Calculated properties

Formula	Space group	Theory	avg. distance from S to its 6 NNs [Å]	avg. distance from Se to its 6 NNs [Å]
Y$_6$C$_3$SeS$_2$	#12	r2SCAN meta-GGA	2.847	2.881